Calculated properties

Calculations on Cu3GaZn4 [Pmma] with r²SCAN yield a colour CIELAB (L*) of 87, a colour CIELAB (a*) of 0.00, a colour CIELAB (b*) of -3 and a colour CIELAB (C*) of 3. With WC, we obtain for Ge2Rh3Sc3Si [P-62m] a density of states within about 0.2 eV of the Fermi level of 0.392 states/eV per atom. Calculations on Aurivillius-phase barium bismuth tantalate [I4/mmm] with r²SCAN yield a mean Bader charge (Ba) of 1.58 e, a mean Bader charge (Bi) of 1.99 e, a mean Bader charge (Ta) of 3.00 e and a mean Bader charge (O) of -1.29 e. Calculations on CrInMnS4 [Imma] with r²SCAN yield a vibrational free energy (50 K) of 40 meV/atom, a vibrational free energy (100 K) of 38 meV/atom, a vibrational free energy (200 K) of 23 meV/atom, a vibrational free energy (298 K) of -1 meV/atom, a vibrational free energy (600 K) of -116 meV/atom and a vibrational free energy (1000 K) of -328 meV/atom. Calculations on CdGaInSrZn [C2] with r²SCAN yield a volume of 23.7 Å³/atom. With r²SCAN, we obtain for FeMoRuZn [F-43m] a volume of 13.6 Å³/atom. With MACE-MPA-0 (machine-learned potential), we obtain for AlCu2Ga4InLa2 [Pmm2] a bulk modulus of 70 GPa. With r²SCAN, we obtain for Hf2N3Y [Immm] a wavelength (dip in reflectance) of 420 nm and a reflectance (dip in reflectance) of 3 %. Calculations on FrLaS2 [R-3m] with r2SCAN+rVV10 yield a nearest neighbours (La–S) of 2.92 Å and a nearest neighbours (Fr–S) of 3.59 Å. With HSE, we obtain for the (20-1) facet of K4S14Ti3 [C2/c] (top layer a half layer of K2S4, then S, Ti, S, S, S, K, S, Ti, S, K, S, S, S, Ti, S, K2S4 and S, from the bulk band edges) a surface electron affinity of 3.13 eV. Calculations on gamma-GaSe [R3m] (+2% uniaxial strain along [1-100], other dimensions held) with SevenNet-l3i5+D3(BJ) (machine-learned potential) yield an energy relative to the unstrained cell of 2.479 meV/atom and a uniaxial stress, positive in tension of 1.581 GPa. With r2SCAN+rVV10, we obtain for Pm-3m ZrRu(100) on Pmc21 AlGaN2(010) [wurtzite (10-10)] a shortest distance across of 2.46 Å and an interface dipole of 0.374 eV.